* trigonal TiSiC2 (P3m1), ε_[0001] = -2%, uniaxial: PET-OMAD-S (machine-learned potential) mean lattice thermal conductivity at 300 K 62.62 W/(m K), lattice thermal conductivity across the c axis at 300 K 75.35 W/(m K), lattice thermal conductivity along the c axis at 300 K 37.17 W/(m K), mean lattice thermal conductivity at 300 K with a single isotope of each element 65.81 W/(m K)
* Ca2NI (R-3m): derived from diffusion Monte Carlo on cohesion (with LDA's fixed nodes, against r2SCAN+rVV10) lowering of the cohesive energy by diffusion Monte Carlo 0.29 eV per atom
* tetragonal ordered Mg2Si0.5Ge0.5 (P4/mmm): PET-OMAD-S (machine-learned potential) transverse speed of sound in a polycrystal 3.876 km/s, elastic Debye temperature 459.8 K
* orthorhombic BaPtSn (Pnma): r2SCAN density 9.46 g/cm³, energy above competing phases 101 meV/atom, cohesive energy 4.52 eV/atom, states at Fermi level 0.31 per eV per atom
* monoclinic TiSe3 (P21/m): vdW-DF-cx barrier to sliding 1.40 meV/Å², barrier to sliding, at the harder gap if there are two 1.40 meV/Å²
* tetragonal InBN2 (P-4m2): PBEsol computed smallest direct gap 0.771 eV
* cubic Pa4OsTe3 (Im-3m): r2SCAN volume 25.5 Å³/atom
* monoclinic NaNiO2, double counting: following, kelvin: 600: PBEsol+DMFT at 600 K, paramagnetic gap of the paramagnet by DMFT 0.0 eV, paramagnet's largest lasting local moment along one axis by DMFT 1.0 μB, largest instantaneous local moment along one axis by DMFT 1.35 μB
* tetragonal LaPtSi(112) surface (I41md): RPBE adsorption energy of N by RPBE -1.13 eV
* triclinic LiBeBO3 (P-1): r2SCAN computed least direct gap 7.11 eV
* trigonal AlNbCP (P3m1): PBEsol resistivity times mean free path, ρλ (mean over directions) 15.73 10⁻¹⁶ Ω m², resistivity times mean free path, ρλ (in the basal plane) 20.86 10⁻¹⁶ Ω m², resistivity times mean free path, ρλ (along c) 10.54 10⁻¹⁶ Ω m², Poisson's ratio (Hill average) 0.343, longitudinal speed of sound in a polycrystal 6.896 km/s, transverse speed of sound in a polycrystal 3.368 km/s
* monoclinic Rb2MnO4 (C2/m): r2SCAN+U density 3.69 g/cm³
* trigonal Na2SnCl6 (P312): r2SCAN net magnetic moment 0.00 μB/atom
* orthorhombic CuNiS6 (P21212): r2SCAN+rVV10 largest atomic moment 0.84 μB, magnetisation 0.00 T, size of the spin polarisation at Fermi level 0.0 %, lead of parallel spins over the best other order -4 meV per magnetic atom
* tetragonal CaTl5PbH (P4/nmm): r2SCAN+rVV10 volume 25.9 Å³/atom
* Y6Co6Ni16Sn (Fm-3m): r2SCAN computed band gap 0.00 eV
* trigonal Li2Ti4N5 (P-3m1): isotropic Eliashberg theory in PBEsol superconducting temperature by isotropic Eliashberg theory 11.8 K
* Li2GaAlO4 (C2/m): r2SCAN net magnetic moment 0.00 μB/atom
* tetragonal SrMg4 (I4/mmm): r2SCAN, for the best-conducting or the mean polarisation energy of the lowest plasmon for the best-conducting or the mean polarisation 9.75 eV
* tetragonal LaGdBi (I4/mmm): r2SCAN largest atomic moment 7.71 μB, magnetisation 1.05 T, size of the spin polarisation at Fermi level 6 %, lead of parallel spins over the best other order 58 meV per magnetic atom
* trigonal KTi3Cl6 (P-31m): r2SCANh largest atomic moment 1.78 μB, magnetisation 0.00 T, lead of parallel spins over the best other order -148 meV per magnetic atom
* rhombohedral PbBi2Se4 (R3m): r2SCAN+rVV10 density 7.63 g/cm³, energy above competing phases 46 meV/atom, cohesive energy 3.17 eV/atom, states at Fermi level 0.00 per eV per atom
* tetragonal Tl2HgTe4 (I-4): HSE06 computed least direct gap 0.43 eV
* Ag2TaNbO6 (R3): PBEsol hole mass (harmonic mean over directions) 1.715 m_e
* orthorhombic CaNpF6 (Pmn21): r2SCAN formation energy -4.12 eV/atom
* Mn2SeS (P-6m2), transition: Néel: r2SCAN disordered spins, mean field mean-field Néel temperature from disordered spins 695 K
* tetragonal LaCo2Ge2 (I4/mmm), double counting: fixed, kelvin: 600: PBEsol+DMFT at 600 K with a fixed double counting, paramagnetic paramagnet's gap by DMFT 0.0 eV, mass enhancement by DMFT 1.7, electronic heat capacity coefficient γ by DMFT, per formula unit 28.9 mJ/(mol K²), paramagnet's largest lasting local moment along one axis by DMFT 0.4 μB, largest instantaneous local moment along one axis by DMFT 1.46 μB
* orthorhombic Tl3SeBr (Pnma): HSE06+D3 computed least direct gap 1.58 eV, density 8.28 g/cm³, energy above competing phases 31 meV/atom
* CuAu-ordered GaP0.5As0.5, (001) biaxial strain, ε = +0.75%: GW (G0W0 from PBE) computed smallest direct gap 1.744 eV; vs experiment: GaP0.5As0.5 (alloy, F-43m): smallest direct gap 2.04 eV (polycrystal, 1e+17 carriers per cm³, 300 K, electroreflectance)
* orthorhombic Na2CuAlSb2 (Ibam): r2SCAN+rVV10 formation energy -0.35 eV/atom
* cubic K2CrReO6 (Fm-3m): r2SCAN+U density 5.90 g/cm³, energy above competing phases 62 meV/atom
* cubic CsK2P (Fm-3m): GW (G0W0 from LDA) computed band gap 1.98 eV